Calculated properties

1. chalcopyrite-type zinc germanium diphosphide: DFT-r2SCAN volume of the conventional unit cell 318.7 Å³, number of atoms in the cell 16
2. V2CSb (space group P63/mmc): PET-MAD-S 1.6 (machine-learned potential) volume of the conventional unit cell (8 atoms) 107.4 Å³, volume per atom 13.43 Å³
3. Ge₂O(BO₃)₂ (space group Cm, #8): DFT-r2SCAN volume of the conventional unit cell (22 atoms) 351.3 Å³
4. Ni₃SbI₃ (space group Pm, #6): PET-OMat-S (machine-learned potential) volume of the conventional unit cell (Z = 1) 180.7 Å³
5. diarsenic trioxide (space group Fdd2, #43): DFT-PBEsol volume of the conventional unit cell 738.0 Å³, number of atoms in the cell 40
6. TiSnSi2O8 (space group C2): DFT (LDA) (remark: doubtful: the cells may differ in a second way, such as a distortion that only some of them made, so their differences needn't come from the stated change) volume of the conventional unit cell (Z = 2) 442.9 Å³, volume per atom 18.45 Å³
7. ZnGa (space group C2/m): DFT-r2SCAN volume of the conventional unit cell (16 atoms) 261.3 Å³
8. Pt₂Si₃ (space group P6₃/mmc, #194): DFT-r2SCAN volume of the conventional unit cell (10 atoms) 159.0 Å³
9. Sr₃FeCu₂O₆ (space group C2/m, #12): DFT-HSE06 volume of the conventional unit cell 321.3 Å³, number of atoms in the cell 24
10. Cu₃Al (space group I4/mmm, #139): DFT-r2SCAN volume of the conventional unit cell 96.40 Å³, number of atoms in the cell 8
11. In₂Ga₂AsP₃ (space group C2, #5): DFT-PBEsol volume of the conventional unit cell 371.4 Å³, number of formula units Z 2
12. KCuMnS₂ (space group I4̄m2, #119): PET-OMat-S (machine-learned potential) volume of the conventional unit cell 211.2 Å³, number of atoms in the cell 10, volume per atom 21.12 Å³
13. W₈AlB₃ (space group P422, #89): DFT-HSE06 volume of the conventional unit cell 154.7 Å³, number of formula units Z 1, volume per atom 12.90 Å³
14. Hf₂Mn₂Si₂C (space group C2/m, #12): DFT-r2SCAN volume of the conventional unit cell (14 atoms) 192.6 Å³, volume per atom 13.76 Å³
15. KNiAuF₆ (space group I4̄m2, #119): DFT-HSE06 volume of the conventional unit cell (18 atoms) 301.1 Å³
16. SrMg3Cr8F48 (space group P-1): r²SCAN+U+rVV10 volume of the conventional unit cell 743.4 Å³, number of atoms in the cell 60
17. Sc₈Ir₂Cu₃AuIn₂ (space group Pm, #6): DFT-PBEsol volume of the conventional unit cell 288.9 Å³, number of atoms in the cell 16
18. lithium fluoride (space group Cmc2₁, #36): DFT-r2SCAN volume of the conventional unit cell (24 atoms) 241.0 Å³, volume per atom 10.04 Å³
19. Fe3Co4PtPd4 (space group Pmm2): DFT-PBEsol volume of the conventional unit cell (12 atoms) 151.9 Å³
20. K3Bi2 (space group C2/c): PET-OMAD-S (machine-learned potential) volume of the conventional unit cell (Z = 4) 804.9 Å³, volume per atom 40.24 Å³
21. Li2MgGeTe4 (space group I-4): WC volume of the conventional unit cell (Z = 2) 502.9 Å³
22. chalcopyrite magnesium silicon nitride: DFT (LDA) volume of the conventional unit cell (Z = 4) 166.6 Å³
23. Ni₃CuSn₃ (space group Cm, #8): DFT-PBEsol volume of the conventional unit cell 224.8 Å³, number of formula units Z 2, volume per atom 16.06 Å³
24. Li2NiIn (space group F-43m): DFT-r2SCAN volume of the conventional unit cell (16 atoms) 233.9 Å³
25. SrZrO3 (space group Pnma): DFT-r2SCAN volume of the conventional unit cell (Z = 4) 278.6 Å³
26. ordered ZnSe₀.₅Te₀.₅ (space group Pm, #6): PET-OMat-S (machine-learned potential) volume of the conventional unit cell (4 atoms) 106.2 Å³
27. hexagonal Mn₃Sn (space group P6₃/mmc, #194): DFT (LDA) volume of the conventional unit cell 102.7 Å³, number of formula units Z 2
28. MgHgS2 (space group P3m1): r²SCAN+D3(BJ) volume of the conventional unit cell 191.8 Å³, number of formula units Z 2, volume per atom 23.97 Å³
29. Mg₂Ir₅CuB₂ (space group P4/mbm, #127): DFT-r2SCAN volume of the conventional unit cell (Z = 2) 254.4 Å³
30. GaAlAsSb (space group P3m1): MACE-MPA-0 (machine-learned potential) volume of the conventional unit cell 212.7 Å³, number of formula units Z 2
31. wurtzite zinc monoselenide (space group P6₃mc, #186): Stillinger-Weber (force field) volume of the conventional unit cell (Z = 2) 91.09 Å³
32. Ti6C (space group P-31m): GFN1-xTB (tight binding) volume of the conventional unit cell (Z = 1) 111.2 Å³